Computed values

At the HSE06 + SOC level, ordered AgGaSe1.5S0.5 [C2] shows an intrinsic conductivity normalised by the scattering time τ along the axis of highest σ at 900 K of 0.00024 ×10¹⁸ per Ω m s, a second-largest eigenvalue of the σ/τ tensor at zero doping and 900 K of 0.00022 ×10¹⁸ per Ω m s and a lowest principal conductivity over scattering time at 900 K without doping of 0.00022 ×10¹⁸ per Ω m s.
At the r²SCAN + SOC level, Bi4As2S3 [P-3m1] (remark: The undoped crystal's own electrons and holes change the coefficient by 10 μV/K or more up to 10¹⁹ per cm³ at 300 K, up to 10²⁰ at 600 K and up to 10²⁰ at 900 K, and the second set's often at heavier doping and lower temperature too. Those values hang on the gap, and on giving electrons and holes the same relaxation time. r2SCAN usually makes a gap too narrow. HSE06 gives these bands a gap of 0.10 eV) shows a ratio of a-axis electrical conductivity to relaxation time at 300 K without doping of 1.5 ×10¹⁸ per Ω m s, a ratio of a-axis electrical conductivity to relaxation time at 600 K without doping of 4.7 ×10¹⁸ per Ω m s, a ratio of a-axis electrical conductivity to relaxation time at 900 K without doping of 8.6 ×10¹⁸ per Ω m s, an intrinsic electrical conductivity in the c direction divided by the relaxation time at 300 K of 0.11 ×10¹⁸ per Ω m s, an intrinsic electrical conductivity in the c direction divided by the relaxation time at 600 K of 0.62 ×10¹⁸ per Ω m s and an intrinsic electrical conductivity in the c direction divided by the relaxation time at 900 K of 1.4 ×10¹⁸ per Ω m s.
At the HSE06 + SOC level, Sb2Te5 [C2/m] shows an intrinsic conductivity per unit relaxation time (σ/τ) at T = 300 K of 0.00019 ×10¹⁸ per Ω m s, an intrinsic conductivity per unit relaxation time (σ/τ) at T = 600 K of 0.054 ×10¹⁸ per Ω m s and an intrinsic conductivity per unit relaxation time (σ/τ) at T = 900 K of 0.45 ×10¹⁸ per Ω m s.
At the HSE06 + SOC level, Zn2YLaAs2O2 [P4mm] shows an intrinsic conductivity per unit relaxation time (σ/τ) at T = 900 K of 0.00071 ×10¹⁸ per Ω m s.
According to r²SCAN + SOC, beta-AgMgSb (remark: The undoped crystal's own electrons and holes change the coefficient by 10 μV/K or more up to 10²¹ per cm³ at 300 K, up to 10²¹ at 600 K and up to 10²¹ at 900 K, and the second set's often at heavier doping and lower temperature too. Those values hang on the overlap, and on giving electrons and holes the same relaxation time. r2SCAN can close a real gap. HSE06 gives these bands no gap) has an intrinsic conductivity per unit relaxation time (σ/τ) at T = 300 K of 85 ×10¹⁸ per Ω m s, an intrinsic conductivity per unit relaxation time (σ/τ) at T = 600 K of 86 ×10¹⁸ per Ω m s and an intrinsic conductivity per unit relaxation time (σ/τ) at T = 900 K of 89 ×10¹⁸ per Ω m s.
At the r²SCAN + SOC level, Cd3O2S [Cc] (remark: The undoped crystal's own electrons and holes change the coefficient by 10 μV/K or more up to 10¹⁹ per cm³ at 600 K and up to 10²⁰ at 900 K, and the second set's often at heavier doping and lower temperature too. Those values, of which some even have their sign reversed, hang on the gap, and on giving electrons and holes the same relaxation time. r2SCAN usually makes a gap too narrow. HSE06 gives these bands a gap of 1.14 eV) shows an intrinsic conductivity normalised by the scattering time τ along the axis of highest σ at 300 K of 0.00064 ×10¹⁸ per Ω m s, an intrinsic conductivity normalised by the scattering time τ along the axis of highest σ at 600 K of 0.11 ×10¹⁸ per Ω m s, an intrinsic conductivity normalised by the scattering time τ along the axis of highest σ at 900 K of 0.71 ×10¹⁸ per Ω m s, a second-largest eigenvalue of the σ/τ tensor at zero doping and 300 K of 0.00049 ×10¹⁸ per Ω m s, a second-largest eigenvalue of the σ/τ tensor at zero doping and 600 K of 0.090 ×10¹⁸ per Ω m s and a second-largest eigenvalue of the σ/τ tensor at zero doping and 900 K of 0.63 ×10¹⁸ per Ω m s.
At the r²SCAN + SOC level, BaAg2SnTeS3 [P1] (remark: The undoped crystal's own electrons and holes change the coefficient by 10 μV/K or more up to 10¹⁸ per cm³ at 900 K, and the second set's often at heavier doping and lower temperature too. Those values hang on the gap, and on giving electrons and holes the same relaxation time. r2SCAN usually makes a gap too narrow. HSE06 gives these bands a gap of 1.31 eV) shows an intrinsic conductivity per unit relaxation time (σ/τ) at T = 600 K of 0.0010 ×10¹⁸ per Ω m s and an intrinsic conductivity per unit relaxation time (σ/τ) at T = 900 K of 0.029 ×10¹⁸ per Ω m s.
At the HSE06 + SOC level, SnCu2BaS4 [P3_121] shows a ratio of a-axis electrical conductivity to relaxation time at 900 K without doping of 0.00025 ×10¹⁸ per Ω m s and an intrinsic electrical conductivity in the c direction divided by the relaxation time at 900 K of 0.00021 ×10¹⁸ per Ω m s.
At the r²SCAN + SOC level, ordered Hg0.5Zn0.5S [Pmn2_1] (remark: The undoped crystal's own electrons and holes change the coefficient by 10 μV/K or more up to 10¹⁸ per cm³ at 900 K, and the second set's often at heavier doping and lower temperature too. Those values hang on the gap, and on giving electrons and holes the same relaxation time. r2SCAN usually makes a gap too narrow. HSE06 gives these bands a gap of 1.48 eV) shows a ratio of a-axis electrical conductivity to relaxation time at 600 K without doping of 0.0014 ×10¹⁸ per Ω m s, a ratio of a-axis electrical conductivity to relaxation time at 900 K without doping of 0.037 ×10¹⁸ per Ω m s, a σbb/τ at zero doping and T = 600 K of 0.0011 ×10¹⁸ per Ω m s, a σbb/τ at zero doping and T = 900 K of 0.033 ×10¹⁸ per Ω m s, an intrinsic electrical conductivity in the c direction divided by the relaxation time at 600 K of 0.0011 ×10¹⁸ per Ω m s and an intrinsic electrical conductivity in the c direction divided by the relaxation time at 900 K of 0.031 ×10¹⁸ per Ω m s.
According to r²SCAN + SOC, NiY6Br10 [P-1] (remark: The undoped crystal's own electrons and holes change the coefficient by 10 μV/K or more up to 10¹⁹ per cm³ at 600 K and up to 10²⁰ at 900 K, and the second set's often at heavier doping and lower temperature too. Those values, of which some even have their sign reversed, hang on the gap, and on giving electrons and holes the same relaxation time. r2SCAN usually makes a gap too narrow. HSE06 gives these bands a gap of 0.86 eV) has an intrinsic conductivity per unit relaxation time (σ/τ) at T = 300 K of 4e-05 ×10¹⁸ per Ω m s, an intrinsic conductivity per unit relaxation time (σ/τ) at T = 600 K of 0.033 ×10¹⁸ per Ω m s and an intrinsic conductivity per unit relaxation time (σ/τ) at T = 900 K of 0.36 ×10¹⁸ per Ω m s.